compound & space group & system & theory & cutoff frequency for 50% of the phonon heat transport [1/cm] & cutoff frequency for 90% of the phonon heat transport [1/cm] \\
\hline
Ca5 Se6 Sr1 & C2/m & for T = 300 K & r²SCAN+rVV10 & 60 & 126 \\
Mg2 Na3 Te6 U1 & C2/m & for T = 300 K & r²SCAN+rVV10 & 35 & 72 \\
GeSeS & Pmm2 & at 300 K & r²SCAN+rVV10 & 61 & 129 \\
Cs2NaScP2 & Ibam & at 300 K & r²SCAN+rVV10 & 40 & 169 \\
hexagonal MnScO$_3$ & - & for T = 300 K & r²SCAN+U & 87 & 213 \\
Bi4 Se3 Te3 & Cm & for T = 300 K & r²SCAN+rVV10 & 21 & 62 \\
Ga2 P1 Sb1 & P$\bar{4}$m2 & for T = 600 K & r²SCAN+rVV10 & 51 & 90 \\
3R-silver ferrite & - & for T = 300 K & r²SCAN+U & 94 & 229 \\
Ca2 N1 Nb1 O3 & Cmc2$_1$ & for T = 300 K & DFT (r2SCAN) & 68 & 207 \\
BaSm2O4 & Pnma & at 600 K & DFT (r2SCAN) & 53 & 133 \\
C1 N1 Ti2 & P4/mmm & for T = 300 K & DFT (r2SCAN) & 161 & 303 \\
Ac2 Cl1 I2 N1 & Ibam & for T = 300 K & r²SCAN+rVV10 & 42 & 231 \\
La2Ni2O5 & P42/m & at 300 K & r²SCAN+U & 58 & 228 \\
MnScGaS4 & Pnma & at 600 K & DFT (r2SCAN) & 43 & 126 \\
In3 N1 O3 & R$\bar{3}$m & for T = 600 K & DFT (r2SCAN) & 54 & 127 \\
Cr5 Mg1 S8 & I$\bar{4}$m2 & for T = 600 K & DFT (r2SCAN) & 59 & 152 \\